Computed values

| compound | symmetry | theory | remark | result |
|---|---|---|---|---|
| Mn3SeO6 | R3, No. 146 | PBE | another spin order may be lower | total magnetization 7.00 μB per formula unit |
| SrGaN | P4/nmm, No. 129 | rev-vdW-DF2 | - | net magnetic moment 0.00 μB per formula unit |
| Sc4Zr4Pt7Cu | P4/mmm, No. 123 | PBEsol | - | net moment per formula unit 0.00 μB |
| CaCo4O8 | R-3m, No. 166 | PW91 | another spin order may be lower | net magnetic moment 1.91 μB per formula unit |
| SrNi2Sb2 | I4/mmm, No. 139 | r²SCAN+rVV10 | - | total magnetization 0.00 μB per formula unit |
| FrMnBr3 | P63/mmc, No. 194 | optB86b-vdW+U | not the ground state | total magnetization 5.0 μB per formula unit |
| Fe2Co2Al | R-3m, No. 166 | r2SCAN | - | net moment 7.91 μB/formula unit |
| Fe2PtPdNi8 | P2/m, No. 10 | PBE | another spin order may be lower | magnetic moment 11.43 μB/formula unit |
| K2CuN | Pnma, No. 62 | HSE06 | - | net moment 0.00 μB/formula unit |
| CoMn | Pm-3m, No. 221 | SCAN+rVV10 | - | total spin moment per formula unit 4.12 μB |
| ZnAl3SnP5 | P1, No. 1 | r2SCAN | - | net magnetic moment 0.00 μB/formula unit |
| NiV2(PO4)3 | P-1, No. 2 | r²SCAN+U | - | magnetic moment 3.00 μB/formula unit |
| Mg2ScN2H | P-3m1, No. 164 | r2SCAN | - | total magnetic moment 0.00 μB per formula unit |
| Sr4CaAl9 | R-3m, No. 166 | r2SCAN | - | total magnetic moment 0.00 μB per formula unit |
| In7Se2S6 | Fm-3m | r2SCAN | - | magnetic moment 0.00 μB/formula unit |
| Cu2UF6 | P321, No. 150 | PBEsol+SOC | another spin order may be lower | total spin moment per formula unit 1.64 μB |
| Cs2PdI3Cl3 | R3m, No. 160 | HSEsol | - | total magnetization 0.00 μB per formula unit |
| Sc2VMoC4 | P-6m2 | r2SCAN | - | total spin moment 0.09 μB/formula unit |
| FeRh3Be16Al4 | P3m1 | r2SCAN | the magnetic order is undecided | magnetic moment per formula unit 0.00 μB |
| CuC5 | Cmcm, No. 63 | r²SCAN+rVV10 | - | net magnetic moment 0.00 μB per formula unit |
| Sr3Ga8Sn(SeO3)16 | P1, No. 1 | HSE06 | - | net moment 0.00 μB/formula unit |
| Nb2Co2CuAg | Pmma, No. 51 | r²SCAN+rVV10 | another spin order may be lower | total magnetic moment per formula unit 4.02 μB |
| B2 TiCu | Pm-3m | LDA | - | total magnetic moment 0.47 μB/formula unit |
| MoReOs2 | Cmcm | r2SCAN | - | magnetic moment per formula unit 0.00 μB |
| Pd6CuSn2 | P42/mnm, No. 136 | r2SCAN | - | magnetic moment 0.00 μB per formula unit |
| MnCr2SnO6 | R3 | TPSS | - | total spin moment 1.0 μB/formula unit |
| Nd3NSe3 | Pnma, No. 62 | r²SCAN+rVV10 | 4f moments left out | magnetic moment 0.00 μB per formula unit |
| Zr4C3N | R-3m, No. 166 | PBEsol | - | total magnetization per formula unit 0.00 μ_B |
| TiPtB | P-3m1, No. 164 | r2SCAN | - | net moment per formula unit 0.00 μB |
| FeWCl6 | C2/c, No. 15 | r²SCAN+U+rVV10 | the magnetic order is undecided | total magnetization 2.0 μB per formula unit |
| MnGe2O6 | P42/mnm, No. 136 | r2SCAN | - | magnetic moment 0.00 μB/formula unit |
| Li4Pa3Se8 | R-3m, No. 166 | r²SCAN+rVV10 | - | magnetic moment 0.00 μB per formula unit |